Simulation summary

formula, symmetry, functional, unit-cell volume [Å³], number of atoms in the cell, volume per atom [Å³]
titanium orthosilicate, I4_1md, PET-OMat-S (machine-learned potential), 224.2, 24, 9.342